First-principles data

| formula | space group | functional | total magnetic moment [μB per formula unit] |
|---|---|---|---|
| Ba8Sr2Mg2Al2OsTa2W3O30 | Immm | r2SCAN+U | 0.00 |